Calculated properties

BaCuTe2O6 (C2/c, no. 15), for T = 300 K
functional: DFT (r2SCAN)
a-axis phonon thermal conductivity κ_ph: 1.4 W/m-K
lattice contribution to the b-axis thermal conductivity: 2.2 W/m-K
LTC along the c-axis: 1.9 W/m-K

Al2Se2S (C2/m, no. 12), for T = 600 K
functional: r2SCAN+rVV10
lattice contribution to the b-axis thermal conductivity: 3.8 W/m-K

HfLa2SrO6 (R3, no. 146), for T = 600 K
functional: DFT (r2SCAN)
a-axis phonon thermal conductivity κ_ph: 2.7 W/m-K
lattice contribution to the b-axis thermal conductivity: 2.7 W/m-K
LTC along the c-axis: 1.9 W/m-K

ReZnSr2O6 (I4/m, no. 87), for T = 300 K
functional: DFT (r2SCAN)
phononic part of the thermal conductivity: 2.0 W/m-K
isotopically pure κ_ph: 2.0 W/m-K
lattice thermal conductivity including grain-boundary scattering (100 nm grains): 1.9 W/m-K
phonon thermal diffusivity: 0.72 mm²/s
C_V/V: 2.78 MJ/(m³ K)
anharmonic linewidth/frequency (heat-capacity-weighted, %): 6.1

VCuO3F (P-1, no. 2), for T = 300 K
functional: DFT (r2SCAN)
a-axis phonon thermal conductivity κ_ph: 6.5 W/m-K
lattice contribution to the b-axis thermal conductivity: 5.0 W/m-K
LTC along the c-axis: 7.1 W/m-K

NiCu2O3 (Pmmn, no. 59), for T = 600 K
functional: r2SCAN+U
a-axis phonon thermal conductivity κ_ph: 11 W/m-K
lattice contribution to the b-axis thermal conductivity: 8.9 W/m-K
LTC along the c-axis: 6.5 W/m-K

SrGeTeO6 (P312), at 600 K
functional: DFT (r2SCAN)
phononic part of the thermal conductivity: 4.9 W/m-K
isotopically pure κ_ph: 4.9 W/m-K
lattice thermal conductivity including grain-boundary scattering (100 nm grains): 3.9 W/m-K
phonon thermal diffusivity: 1.8 mm²/s
C_V/V: 2.80 MJ/(m³ K)
anharmonic linewidth/frequency (heat-capacity-weighted, %): 2.4

LuCuO2 (R-3m), at 300 K
functional: DFT (r2SCAN)
a-axis phonon thermal conductivity κ_ph: 19 W/m-K
lattice contribution to the b-axis thermal conductivity: 19 W/m-K
LTC along the c-axis: 22 W/m-K